DFT results

## Li2Cs2GeCl6 (space group C2/m, #12)
r2SCAN+rVV10 results
field gradient Vzz (Cs): 1.12 ×10²¹ V/m²
field gradient's asymmetry (Cs): 0.82
quadrupole coupling size (Cs): 0.093 MHz
highest NQR line (Cs): 0.019 MHz
field gradient Vzz (Li): 0.27 ×10²¹ V/m²
field gradient's asymmetry (Li): 0.01

## NdAg2Si2 (space group I4/mmm)
DFT (r2SCAN) results
field gradient Vzz (Ag): -3.78 ×10²¹ V/m²
field gradient's asymmetry (Ag): 0.00
field gradient Vzz (Si): 0.84 ×10²¹ V/m²
field gradient's asymmetry (Si): 0.00

## TiMnC (space group P-62m)
DFT (r2SCAN) results
field gradient Vzz (Ti): 0.97 ×10²¹ V/m²
field gradient's asymmetry (Ti): 1
quadrupole coupling size (Ti): 5.80 MHz
highest NQR line (Ti): 1.11 MHz
field gradient Vzz (Mn): 4.89 ×10²¹ V/m²
field gradient's asymmetry (Mn): 0.15

## In4CuSc5 (space group P4/mmm, #123)
DFT (r2SCAN) results
field gradient Vzz (Cu): 2.83 ×10²¹ V/m²
field gradient's asymmetry (Cu): 0.00
quadrupole coupling size (Cu): 15.0 MHz
highest NQR line (Cu): 7.52 MHz

## Cu3Sr2O4I2 (space group I4/mmm, #139)
r2SCAN+U results
field gradient Vzz (Sr): -0.60 ×10²¹ V/m²
field gradient's asymmetry (Sr): 0.02
quadrupole coupling size (Sr): 4.41 MHz
highest NQR line (Sr): 0.734 MHz
field gradient Vzz (O): 8.18 ×10²¹ V/m²
field gradient's asymmetry (O): 0.71

## BiLa3PO (space group P21/m, #11)
r2SCAN+rVV10 results
field gradient Vzz (Bi): 17.5 ×10²¹ V/m²
field gradient's asymmetry (Bi): 0.07
quadrupole coupling size (Bi): 179 MHz
highest NQR line (Bi): 29.8 MHz
field gradient Vzz (P): 0.71 ×10²¹ V/m²
field gradient's asymmetry (P): 0.70

## In2CrCl4 (space group I4/mmm)
r2SCAN+U+rVV10 results
field gradient Vzz (In): -1.76 ×10²¹ V/m²
field gradient's asymmetry (In): 0.00
quadrupole coupling size (In): 32.8 MHz
highest NQR line (In): 5.47 MHz
field gradient Vzz (Cr): 3.78 ×10²¹ V/m²
field gradient's asymmetry (Cr): 0.00

## ScNiCu (space group Cmcm)
DFT (r2SCAN) results
field gradient Vzz (Sc): 2.01 ×10²¹ V/m²
field gradient's asymmetry (Sc): 0.50
quadrupole coupling size (Sc): 10.7 MHz
highest NQR line (Sc): 2.23 MHz
field gradient Vzz (Ni): 3.79 ×10²¹ V/m²
field gradient's asymmetry (Ni): 0.19

## CdAu2Mg3Li2 (space group P-4m2, #115)
DFT (r2SCAN) results
field gradient Vzz (Cd): 0.45 ×10²¹ V/m²
field gradient's asymmetry (Cd): 0.00

## La3Ni2Zn2 (space group C2/m)
DFT (r2SCAN) results
field gradient Vzz (Ni): 6.63 ×10²¹ V/m²
field gradient's asymmetry (Ni): 0.85
quadrupole coupling size (Ni): 26.0 MHz
highest NQR line (Ni): 14.5 MHz
field gradient Vzz (Zn): -5.86 ×10²¹ V/m²
field gradient's asymmetry (Zn): 0.59

## SnZnF4 (space group C2/c, #15)
DFT (r2SCAN) results
field gradient Vzz (Zn): -2.88 ×10²¹ V/m²
field gradient's asymmetry (Zn): 0.37
quadrupole coupling size (Zn): 8.49 MHz
highest NQR line (Zn): 2.48 MHz
field gradient Vzz (Sn): -17.2 ×10²¹ V/m²
field gradient's asymmetry (Sn): 0.98

## C4H16N2O8S2Zn (space group C2/m)
r2SCAN+rVV10 results
field gradient Vzz (Zn): 0.79 ×10²¹ V/m²
field gradient's asymmetry (Zn): 0.51
quadrupole coupling size (Zn): 2.32 MHz
highest NQR line (Zn): 0.666 MHz